First-principles data

| Compound | Space group | System | Method | Remark | Result |
|---|---|---|---|---|---|
| CaV4O9 | P4/n | at 300 K | r2SCAN+U | - | cubic forces at classical thermal displacements percent of harmonic 15; four phonon percent of heat carrying phonons scattering 6; tunnelling percent of conductivity 6 |
| InGa₃S₄Te₂ | Cm | - | HSE06 hybrid DFT | doubtful: it includes the strain energy of another functional's geometry | energy of mixing from Ga2S2Te and In2S2Te in the I41md structure 0.481 meV/atom |
| CaTiN₂ | Pmmn | - | r2SCAN meta-GGA | - | elastic constant (C44) 82.6 GPa; elastic constant (C55) 48.4 GPa; elastic constant (C66) 123 GPa |
| CaPb₂UO₆ | P2₁/c | n-type carriers | HSE06 with spin–orbit coupling | The electrons are so heavy that they may hop rather than move in bands, which the calculation assumes | Seebeck coefficient at 300 K (doping 1e+18 per cm³) -757 μV/K; Seebeck coefficient at 300 K (doping 1e+19 per cm³) -559 μV/K; Seebeck coefficient at 300 K (doping 1e+20 per cm³) -361 μV/K; Seebeck coefficient at 300 K (doping 1e+21 per cm³) -167 μV/K |
| C12H10FN3O | P21 | - | r2SCAN+rVV10 | - | distance to the next valence band 0.02 eV |
| KTlO | C2/m | - | r2SCAN+rVV10 | - | formation energy -1.13 eV/atom |
| C15 HoIr₂ | - | - | B3LYP | - | formation energy -1.01 eV/atom |
| cubic Nb₃Pt(100) contact to orthorhombic Y₃TaO₇(010) | - | - | r2SCAN+rVV10 with HSE06 band edges | this method failed a lab check: a barrier's change between two metals on one substrate | electron barrier 1.21 eV; hole barrier 3.85 eV |
| BaMg₂Ge | P4/nmm | - | r2SCAN meta-GGA | - | absorption of a small sphere in water (400 to 700 nm) 13 μm²/μm³; absorption of a small sphere in water (700 to 1350 nm) 5.8 μm²/μm³ |
| a-Si₁₅B₁₇N₃₈H₃₀ (at.%, mass density 2.367 g cm⁻³) | - | - | r2SCAN+rVV10 | a learned potential made the glass | pressure 4.9 GPa |
| Hf₆PtBi₂ | P-62m | - | r2SCAN meta-GGA | - | volume 21.9 Å³/atom |
| La3Ni4In2 | C2/m | - | PET-OMat-S (machine-learned potential) | - | bulk modulus 72 GPa |
| tetragonal SnO(001)/cubic CdS(100) interface | - | - | r2SCAN+rVV10 with HSE06 band edges | - | valence offset (film less substrate) 1.01 eV; conduction offset (film less substrate) -0.86 eV |
| Ag₂AlGaS₄ | I-4 | - | OFR2 | - | volume 21.0 Å³/atom |
| BaCa₆O(PO₄)₄ | R-3m | - | r2SCAN shifted to the HSE06 gap | - | refractive index at 589 nm (across c) 1.70; refractive index at 589 nm (along c) 1.69 |
| Sr₂Pt₄Si₃ | I-4m2 | - | DFT (PBEsol) | - | density of states within about 0.2 eV of the Fermi level 0.564 states/eV per atom |
| full-Heusler VRu₂Ga | - | neutral vanadium-on-Ga antisite, simulation box of 32 atoms | r2SCAN meta-GGA | - | mean outward shift of the defect site's first shell of neighbours -0.036 Å; largest shift of a host atom 0.036 Å |
| Cs₂Cd₃Te₄ | Ibam | - | r2SCAN+rVV10 | - | magnetic moment 0.00 μB/atom |
| Mg₃(BO₃)₂ | Pnnm | T = 600 K | r2SCAN meta-GGA | - | frequency below which heat is carried (50%) 131 cm-1; frequency below which heat is carried (90%) 282 cm-1 |
| ScCoAl₅ | P4/mmm | - | r2SCAN meta-GGA | - | nearest neighbours (Co–Al) 2.42 Å; nearest neighbours (Al–Al) 2.58 Å; nearest neighbours (Sc–Al) 2.88 Å |
| Co₂PtSi₂ | P4/mbm | (100)-oriented surface, 6.6 Å thick | r2SCAN meta-GGA | - | work function 4.91 eV |
| Cs2Pt3US6 | Fmmm | - | r2SCAN+rVV10 | - | magnetic moment 0.17 μB/atom |
| Zn₃(AsO₄)₂ | C2/c | - | r2SCAN meta-GGA | - | nearest neighbours (As–O) 1.67 Å; nearest neighbours (Zn–O) 1.89 Å |
| Sc₆In₂O | Fm-3m | dilute Cu dopant | r2SCAN meta-GGA | it replaces In | heat of solution at saturation 0.90 eV; change of volume -8.2 Å³ per solute atom |